First-principles data

[DFT (r2SCAN)] KGdGe2O6 (#15): density of states effective mass for electrons = 0.48 m_e, effective density of states at the conduction band edge at 300 K = 8.4e+18 cm^-3, energy difference from the first conduction band to the next with the same spin = 1.00 eV, hole effective mass = 5.1 m_e, hole density-of-states effective mass = 4.7 m_e, Nv at 300 K = 2.5e+20 cm^-3